Calculated properties

At the DFT-PBEsol level, MnFeCo3Ni3 [P4mm, no. 99] (+2.4% (001) biaxial strain) shows an ε⊥ (normal to the (001) plane) of -2.651 %.
According to DFT-r2SCAN, Hf8NiCo3 [P4/mmm, no. 123] (+1.5% (001) biaxial strain) has an ε⊥ (normal to the (001) plane) of -1.942 %.